First-principles data

Measurements on Ga0.5In0.5As (alloy) find a band gap of 0.8 eV (polycrystal, 100 K, direct, n = 5e16 to 2.5e18 cm-3, photoconductivity). Calculations on CuAu-I ordered InGaAs2 with r²SCAN yield a r2SCAN gap without the coupling of 0.37 eV.
Calculations on amorphous 59.4SiO2-14.3La2O3-26.3MgO (mol%) with r²SCAN+rVV10 (remark: a learned potential made the glass; this method failed its lab check; its conductivities tend to be low) yield a Allen-Feldman thermal conductivity (600 K) of 0.865 W/(m K).
With r²SCAN, we obtain for Sr2MgPd3Al4 (space group P-4m2) a wavelength (dip in reflectance) of 390 nm and a reflectance (dip in reflectance) of 32 %.
With r²SCAN + spin-orbit coupling, we obtain for monoclinic CaMgMnO4F (space group #15) an orbital moments (spins along b, Mn) of -0.023 μB.
Calculations on LaMg2MnN4 (space group Pmn21) with r²SCAN yield a bulk over shear modulus of 2.84, a longitudinal sound speed of 6.34 km/s, a transverse sound speed of 3.10 km/s, a mean sound speed of 3.49 km/s, a Debye temperature of 433 K and a minimum lattice thermal conductivity of 1.2 W/(m K).
With r²SCAN, we obtain for a neutral vacancy on the tin sublattice in stannite Cu2CdSnS4 (Sn-rich) a unrelaxed formation energy of 4.19 eV.
With r²SCAN, we obtain for Sc3Ru2Ir (space group P4/mmm) a mean Bader basin volume (Sc) of 9.8 Å³, a mean Bader basin volume (Ru) of 22.3 Å³ and a mean Bader basin volume (Ir) of 24.0 Å³.
With r²SCAN, we obtain for orthorhombic Sr2RhPdAl4 (space group #38) an elastic constant (C44) of 25.8 GPa, an elastic constant (C55) of 28.0 GPa and an elastic constant (C66) of 58.9 GPa.
Calculations on SrCuMnTe3 (space group P21/m) with r²SCAN+rVV10 yield a field gradient Vzz (Sr) of 1.21 ×10²¹ V/m², a field gradient's asymmetry (Sr) of 0.50, a quadrupole coupling size (Sr) of 8.96 MHz, a highest NQR line (Sr) of 1.46 MHz, a field gradient Vzz (Cu) of 0.98 ×10²¹ V/m² and a field gradient's asymmetry (Cu) of 0.68.
With r²SCAN, we obtain for LaPdPtSb2 (space group P4/nmm) a permittivity at 633 nm (ε1) of 5.2 and a permittivity at 633 nm (ε2) of 18.
With r²SCAN+rVV10 shifted to the HSE06 gap, we obtain for triclinic C40H28CuN2O6 (space group #2) a theoretical onset above band gap of 0.25 eV, an onset of direct absorption at 10 per μm of 2.70 eV, a direct absorption at 589 nm of 0.00 per μm and an efficiency of an ideal solar cell 0.5 μm thick by direct absorption of 11.8 %.
Calculations on neodymium replacing strontium in rhombohedral SrNiF6 (space group #166) (in the growth that favours it most) with r²SCAN with HSE06 band edges (remark: further charges may be stable) yield a formation energy with Fermi level at valence band top (charge +1) of -2.02 eV and a formation energy with Fermi level at valence band top (charge 0) of 0.28 eV.